Computed values

Crystal & Symmetry & Method & ε$_∞$ (HSE06) \\
\hline
TiWB2O8 & I-4m2 & HSE06, on the structure from r2SCAN & 5.37 \\
HgGaF$_4$ & P2$_1$/c & HSE06, on the structure from r2SCAN & 2.63 \\
RbClO$_2$ & Cmcm & HSE06, on the structure from r2SCAN & 2.38 \\